Computed values

HfCo4P2 (P42/mnm, #136) by r2SCAN -> V/N 12 Å³/atom
HfNb2Mo3N6 (P312, #149) by r2SCAN -> V/N 11 Å³/atom